HSE06 + spin-orbit coupling run on Mo2Se3S (P3m1) finished: Seebeck coefficient at zero doping and 600 K with 1/τ(E) ∝ DOS(E) = 137 uV/K, Seebeck coefficient at zero doping and 900 K with 1/τ(E) ∝ DOS(E) = 143 uV/K
r²SCAN + spin-orbit coupling run on Ba4P2O (Cmce) (remark: The undoped crystal's own electrons and holes change the coefficient by 10 μV/K or more up to 10¹⁸ per cm³ at 900 K, and the second set's often at heavier doping and lower temperature too. Those values hang on the gap, and on giving electrons and holes the same relaxation time. r2SCAN usually makes a gap too narrow. HSE06 gives these bands a gap of 1.58 eV) finished: Seebeck coefficient at zero doping and 900 K with 1/τ(E) ∝ DOS(E) = -687 uV/K
r²SCAN + spin-orbit coupling run on indium aluminum phosphide In7AlP8 (F-43m) finished: Seebeck coefficient at zero doping and 900 K with 1/τ(E) ∝ DOS(E) = -726 uV/K
r²SCAN + spin-orbit coupling run on In5As3S3 (Pmm2) (remark: The undoped crystal's own electrons and holes change the coefficient by 10 μV/K or more up to 10¹⁸ per cm³ at 900 K, and the second set's often at heavier doping and lower temperature too. Those values hang on the gap, and on giving electrons and holes the same relaxation time. r2SCAN usually makes a gap too narrow. HSE06 gives these bands a gap of 0.98 eV) finished: Seebeck coefficient at zero doping and 600 K with 1/τ(E) ∝ DOS(E) = -537 uV/K, Seebeck coefficient at zero doping and 900 K with 1/τ(E) ∝ DOS(E) = -363 uV/K
HSE06 + spin-orbit coupling run on bismuth indium sulfide BiInS2 (C2/m) finished: Seebeck coefficient at zero doping and 300 K with 1/τ(E) ∝ DOS(E) = -4 uV/K, Seebeck coefficient at zero doping and 600 K with 1/τ(E) ∝ DOS(E) = 1 uV/K, Seebeck coefficient at zero doping and 900 K with 1/τ(E) ∝ DOS(E) = 12 uV/K
r²SCAN + spin-orbit coupling run on LaBiOSe2 (P4/nmm) (remark: The undoped crystal's own electrons and holes change the coefficient by 10 μV/K or more up to 10¹⁹ per cm³ at 600 K and up to 10²⁰ at 900 K, and the second set's often at heavier doping and lower temperature too. Those values, of which some even have their sign reversed, hang on the gap, and on giving electrons and holes the same relaxation time. r2SCAN usually makes a gap too narrow. HSE06 gives these bands a gap of 0.44 eV) finished: Seebeck coefficient at zero doping and 300 K with 1/τ(E) ∝ DOS(E) = -388 uV/K, Seebeck coefficient at zero doping and 600 K with 1/τ(E) ∝ DOS(E) = -247 uV/K, Seebeck coefficient at zero doping and 900 K with 1/τ(E) ∝ DOS(E) = -203 uV/K
HSE06 + spin-orbit coupling run on In4P6N12S (Cm) finished: Seebeck coefficient at zero doping and 900 K with 1/τ(E) ∝ DOS(E) = -250 uV/K
HSE06 + spin-orbit coupling run on CuInSnS4 thiospinel (Imma) finished: Seebeck coefficient at zero doping and 900 K with 1/τ(E) ∝ DOS(E) = -734 uV/K
HSE06 + spin-orbit coupling run on InSiSe3 (P-31m) finished: Seebeck coefficient at zero doping and 900 K with 1/τ(E) ∝ DOS(E) = -862 uV/K
HSE06 + spin-orbit coupling run on strontium magnesium arsenide SrMg2As2 (P-3m1) finished: Seebeck coefficient at zero doping and 900 K with 1/τ(E) ∝ DOS(E) = -160 uV/K
r²SCAN + spin-orbit coupling run on spinel MgSc2Se4 (Fd-3m) finished: Seebeck coefficient at zero doping and 900 K with 1/τ(E) ∝ DOS(E) = -414 uV/K
r²SCAN + spin-orbit coupling run on strontium arsenide SrAs3 (C2/m) (remark: The undoped crystal's own electrons and holes change the coefficient by 10 μV/K or more up to 10²⁰ per cm³ at 300 K, up to 10²⁰ at 600 K and up to 10²⁰ at 900 K, and the second set's often at heavier doping and lower temperature too. Those values, of which some even have their sign reversed, hang on the overlap, and on giving electrons and holes the same relaxation time. r2SCAN can close a real gap) finished: Seebeck coefficient at zero doping and 300 K with 1/τ(E) ∝ DOS(E) = 7 uV/K, Seebeck coefficient at zero doping and 600 K with 1/τ(E) ∝ DOS(E) = 13 uV/K, Seebeck coefficient at zero doping and 900 K with 1/τ(E) ∝ DOS(E) = 19 uV/K